DFT results

monoclinic Ba₃SrH₆Br₂ (space group Cm) was studied in r²SCAN, where its mean clamped-ion dielectric constant equals 3.933 and its long-wavelength index of refraction (isotropic average) equals 1.983.
Within GGA-PBEsol, monoclinic K₄SiCN₄ (space group C2/m) (remark: doubtful) is found to have a mean clamped-ion dielectric constant of 3.106 and a long-wavelength index of refraction (isotropic average) of 1.762.
BaAl2O4 (space group C2) was studied in r²SCAN, where its mean clamped-ion dielectric constant equals 2.857 and its long-wavelength index of refraction (isotropic average) equals 1.690. When BaAl2O4 (P63) is measured, the refractive index is 1.683 (at 589 nm).
Within r²SCAN, tetragonal Cs₂Ag₂SeTe (space group P4mm) (fixed Cs₂Na₂SeTe cell) (remark: doubtful) is found to have a mean clamped-ion dielectric constant of 5.484 and a long-wavelength index of refraction (isotropic average) of 2.342.
Within BLYP, orthorhombic BeMg₃Se₂Te₂ (space group Pmm2) is found to have a mean clamped-ion dielectric constant of 5.362 and a long-wavelength index of refraction (isotropic average) of 2.316.
BeZnCdS2Se (space group P21) was studied in GGA-PBEsol, where its mean clamped-ion dielectric constant equals 6.396 and its long-wavelength index of refraction (isotropic average) equals 2.529.
monoclinic ScYTa₂O₈ (space group P2) was studied in N12, where its mean clamped-ion dielectric constant equals 4.739 and its long-wavelength index of refraction (isotropic average) equals 2.177.
orthorhombic KNa₂SbS₂Se₂ (space group Fmm2) was studied in GGA-PBEsol, where its mean clamped-ion dielectric constant equals 5.062 and its long-wavelength index of refraction (isotropic average) equals 2.250.
Within SOGGA, cubic Cs₃NaSe (space group Pm3̄m) (remark: doubtful) is found to have a mean clamped-ion dielectric constant of 8.387 and a long-wavelength index of refraction (isotropic average) of 2.896.
cubic La₃LuAl₄O₁₂ (space group Im3̄m) was studied in GGA-PBEsol, where its mean clamped-ion dielectric constant equals 4.835, its long-wavelength index of refraction (isotropic average) equals 2.199 and its birefringence (ne − no) equals 0.000.
monoclinic Cs₂RbKF₄ (space group P2/m) was studied in GGA-PBEsol, where its mean clamped-ion dielectric constant equals 2.285 and its long-wavelength index of refraction (isotropic average) equals 1.512.
trigonal Be₃Zn₃S₅Se (space group P3m1) (-2% (0001) biaxial strain) was studied in r²SCAN+D3(BJ), where its mean clamped-ion dielectric constant equals 5.385, its long-wavelength index of refraction (isotropic average) equals 2.321 and its birefringence (ne − no) equals 0.060.